We ran r²SCAN on PdCa2Ge (P21/m) and found that its ω_p is 2.10 eV, its root-mean-square Fermi velocity is 4.15 ×10⁵ m/s, its resistivity–mean free path product (ρλ) is 50.3 ×10⁻¹⁶ Ω m², its minimum plasma frequency is 0.95 eV, its ω_p,max is 3.26 eV and its resistivity–mean free path product along the best axis is 22.4 ×10⁻¹⁶ Ω m². When ZnCdBa2O2Se2 (P3m1) is calculated with r²SCAN, the number of electrons in occupied 5p states per Ba atom is 5.9, the occupied Ba 5p band center relative to the valence band maximum is -10.97 eV, the number of electrons in occupied 4d states per Cd atom is 10, the occupied Cd 4d band center relative to the valence band maximum is -7.35 eV, the number of electrons in occupied 3d states per Zn atom is 10 and the occupied Zn 3d band center relative to the valence band maximum is -5.67 eV. We ran HSE06+D3 on CClN (Pmmn) (pressurized to 6 GPa) and found that its longest C bond length in the first coordination shell is 1.155 Å and its change in cell volume is -29.12 %. We ran MS0 on IrTi8 (I4/mmm) and found that its electronic DOS in a window of about ±0.2 eV centered on the Fermi energy is 1.684 states/eV per atom. When the 99Ru Mössbauer spectrum of La6RuIn2 (P-62m) is calculated with r²SCAN, the Ru Mössbauer shift δ (w.r.t. Ru metal) is 0.18 mm/s. When P-3m1 TiTe2(0001) on F-43m ZnS(110), fit 3 is calculated with r2SCAN+rVV10, the shortest interatomic distance across the interface is 3.49 Å and the interfacial dipole is -0.0430 eV. We ran r2SCAN with HSE06 band edges on interstitial H in K2NiF4-type Ca2GeO4 (I4/mmm) (in the growth that favours it most) and found that its defect formation energy E^f for a mid-gap Fermi level is 1.24 eV. We ran WC on Sr4Si3O10 (I4/mmm) and found that its harmonic mean of the directional hole effective masses is 1.101 m₀. We ran r²SCAN on Ba4Mg3Ag (P4/mmm) and found that its volume per atom is 39.9 Å^3/atom. When the titanium self-interstitial in Ti3Ca2O8 (C2/m) is calculated with r2SCAN with HSE06 band edges (remark: further charges may be stable), the zero-phonon line for hole capture in charge state +3 is 3.43 eV, the structural relaxation energy after a defect of charge +3 captures a hole is 0.97 eV, the avg. phonon energy (h⁺ capture at q = +3) is 73 meV, the lower bound on the Huang–Rhys factor S for hole capture in charge state +3 is 13.2, the classical hole capture barrier (q = +3) is 1.57 eV and the emission maximum assuming radiative hole capture by a center of charge +3 is 2.46 eV. When Bi2IrMg8 (C2/m) is calculated with r²SCAN, the average Bader charge of Mg is 1.22 e, the average Bader charge of Ir is -5.06 e and the average Bader charge of Bi is -2.37 e. We ran r²SCAN on SnPd4Mg2Ca (R-3m) and found that its heat of formation is -0.65 eV atom⁻¹.